DFT results

| compound | symmetry | system | method | surface energy [J/m²] |
|---|---|---|---|---|
| D03 LaMg3 | - | (111) facet, terminated by half a plane of Mg, with Mg and La beneath | r2SCAN meta-GGA | 1.04 |
| Ho3Er3MnBi2 | P-62m | (11-20) surface | r2SCAN meta-GGA | 0.95 |